r2SCAN+rVV10 run on ordered Hf₀.₇₅Zr₀.₂₅Bi (Pmmn, #59) finished: average Bader charge of Hf = 1.01 e, average Bader charge of Zr = 1.11 e, average Bader charge of Bi = -1.03 e
DFT-r2SCAN run on ScPtZn₃ (Pm3̄m, #221) finished: orbital-resolved DOS at EF for Sc 3d (eV⁻¹ per Sc atom) = 1.38, orbital-resolved DOS at EF for Pt 5d (eV⁻¹ per Pt atom) = 0.20, orbital-resolved DOS at EF for Zn 3d (eV⁻¹ per Zn atom) = 0.013
r2SCAN+U run on Na₂WF₆ (P4₂/mnm, #136) finished: electron effective mass = 32.00 mₑ
HSE06+SOC run on LiCa₂SiN₃ (P2₁/c, #14), electron carriers finished: Seebeck coefficient at room temperature and a carrier concentration of 1e+18 cm⁻³ = -423 uV/K, Seebeck coefficient at room temperature and a carrier concentration of 1e+19 cm⁻³ = -246 uV/K, Seebeck coefficient at room temperature and a carrier concentration of 1e+20 cm⁻³ = -145 uV/K, Seebeck coefficient at room temperature and a carrier concentration of 1e+21 cm⁻³ = -52 uV/K
DFT-r2SCAN run on Sr₁₀N₅BrCl₄ (R3̄m, #166) finished: Vzz(Br) = 7.62 ×10²¹ V/m², asymmetry parameter of the electric field gradient at Br = 0.00, magnitude of the Br quadrupole coupling constant = 56.9 MHz, highest Br NQR frequency = 28.4 MHz
r2SCAN+rVV10 with HSE06 band edges run on P42/mnm FeF2(101) on Cmc21 Si2N2O(100) finished: valence band offset of FeF₂ with respect to Si₂N₂O = 2.55 eV, conduction band offset of FeF₂ with respect to Si₂N₂O = -0.39 eV
DFT-r2SCAN run on Sc₂Zn₃Sn₃ (Pmmm, #47) finished: ε1 at 633 nm = -10, imaginary part of the dielectric function at 633 nm = 32
DFT-r2SCAN run on Ca2B2O5 (P21/c), (10-3) surface, ending in O (out of CaBO4) over CaBO3 (out of CaBO4) and CaBO finished: γ_surf = 0.62 J/m2